[r2SCAN with spin–orbit coupling] β-As2Te3 (R-3m), electrons (remark: The undoped crystal's own electrons and holes change the coefficient by 10 μV/K or more up to 10¹⁸ per cm³ at 300 K, up to 10¹⁹ at 600 K and up to 10²⁰ at 900 K, and the second set's often at heavier doping and lower temperature too. Those values hang on the gap, and on giving electrons and holes the same relaxation time. r2SCAN usually makes a gap too narrow. HSE06 gives these bands a gap of 0.38 eV): highest power factor over relaxation time (600 K) = 72 ×10¹⁰ W/(m K² s), highest power factor over relaxation time (900 K) = 140 ×10¹⁰ W/(m K² s)
[HSE06 with spin–orbit coupling] Ag₂AuPS₄ (Fmm2), p-type carriers: highest power factor over relaxation time (with a coefficient of at least 100 microvolt per K, 300 K) = 14 ×10¹⁰ W/(m K² s)
[HSE06 with spin–orbit coupling] Cl₃Na (Pnma), conduction electrons: highest power factor over relaxation time (300 K) = 16 ×10¹⁰ W/(m K² s), highest power factor over relaxation time (600 K) = 18 ×10¹⁰ W/(m K² s), highest power factor over relaxation time (900 K) = 17 ×10¹⁰ W/(m K² s)
[r2SCAN with spin–orbit coupling] Ag₃FO₄Se (P4̄3m), p-type carriers (remark: The undoped crystal's own electrons and holes change the coefficient by 10 μV/K or more up to 10¹⁸ per cm³ at 600 K and up to 10²⁰ at 900 K, and the second set's often at heavier doping and lower temperature too. Those values, of which some even have their sign reversed, hang on the gap, and on giving electrons and holes the same relaxation time. r2SCAN usually makes a gap too narrow. HSE06 gives these bands a gap of 1.97 eV): highest power factor over relaxation time (300 K) = 16 ×10¹⁰ W/(m K² s), highest power factor over relaxation time (600 K) = 40 ×10¹⁰ W/(m K² s), highest power factor over relaxation time (900 K) = 49 ×10¹⁰ W/(m K² s)
[HSE06 with spin–orbit coupling] Ag₂O₁₁Te₄ (P1̄), conduction electrons: highest power factor over relaxation time (300 K) = 9.4 ×10¹⁰ W/(m K² s), highest power factor over relaxation time (600 K) = 15 ×10¹⁰ W/(m K² s), highest power factor over relaxation time (900 K) = 16 ×10¹⁰ W/(m K² s)
[HSE06 with spin–orbit coupling] BaO₇Sr₂Ti₂ (I4/mmm), p-type carriers: highest power factor over relaxation time (300 K) = 9.2 ×10¹⁰ W/(m K² s), highest power factor over relaxation time (600 K) = 29 ×10¹⁰ W/(m K² s), highest power factor over relaxation time (900 K) = 41 ×10¹⁰ W/(m K² s)
[HSE06 with spin–orbit coupling] AlGa₂N₃ (Imm2), p-type carriers: highest power factor over relaxation time (300 K) = 26 ×10¹⁰ W/(m K² s), highest power factor over relaxation time (600 K) = 69 ×10¹⁰ W/(m K² s), highest power factor over relaxation time (900 K) = 110 ×10¹⁰ W/(m K² s)
[HSE06 with spin–orbit coupling] Sr3SiO5 (I4/mcm), holes: highest power factor over relaxation time (300 K) = 50 ×10¹⁰ W/(m K² s), highest power factor over relaxation time (600 K) = 74 ×10¹⁰ W/(m K² s), highest power factor over relaxation time (900 K) = 84 ×10¹⁰ W/(m K² s)
[r2SCAN with spin–orbit coupling] filled skutterudite P₁₂Ru₄Th, p-type carriers (remark: The undoped crystal's own electrons and holes change the coefficient by 10 μV/K or more up to 10¹⁸ per cm³ at 300 K, up to 10¹⁹ at 600 K and up to 10²⁰ at 900 K, and the second set's often at heavier doping and lower temperature too. Those values hang on the gap, and on giving electrons and holes the same relaxation time. r2SCAN usually makes a gap too narrow. HSE06 gives these bands a gap of 0.37 eV): highest power factor over relaxation time (300 K) = 2.0 ×10¹⁰ W/(m K² s), highest power factor over relaxation time (600 K) = 5.2 ×10¹⁰ W/(m K² s), highest power factor over relaxation time (900 K) = 8.5 ×10¹⁰ W/(m K² s)
[r2SCAN with spin–orbit coupling] post-aragonite BaCO₃, conduction electrons: highest power factor over relaxation time (300 K) = 42 ×10¹⁰ W/(m K² s), highest power factor over relaxation time (600 K) = 67 ×10¹⁰ W/(m K² s), highest power factor over relaxation time (900 K) = 76 ×10¹⁰ W/(m K² s)
[r2SCAN with spin–orbit coupling] Bi₂CdSr (I4/mmm), conduction electrons (remark: The undoped crystal's own electrons and holes change the coefficient by 10 μV/K or more up to 10²⁰ per cm³ at 300 K, up to 10²⁰ at 600 K and up to 10²¹ at 900 K, and the second set's often at heavier doping and lower temperature too. Those values hang on the overlap, and on giving electrons and holes the same relaxation time. r2SCAN can close a real gap. HSE06 gives these bands no gap): highest power factor over relaxation time (300 K) = 71 ×10¹⁰ W/(m K² s), highest power factor over relaxation time (600 K) = 91 ×10¹⁰ W/(m K² s), highest power factor over relaxation time (900 K) = 86 ×10¹⁰ W/(m K² s)
[r2SCAN with spin–orbit coupling] Ag₃S₈SnY₃ (R3̄m), conduction electrons (remark: The undoped crystal's own electrons and holes change the coefficient by 10 μV/K or more up to 10¹⁹ per cm³ at 600 K and up to 10¹⁹ at 900 K, and the second set's often at heavier doping and lower temperature too. Those values hang on the gap, and on giving electrons and holes the same relaxation time. r2SCAN usually makes a gap too narrow. HSE06 gives these bands a gap of 1.05 eV): highest power factor over relaxation time (with a coefficient of at least 100 microvolt per K, 300 K) = 5.8 ×10¹⁰ W/(m K² s)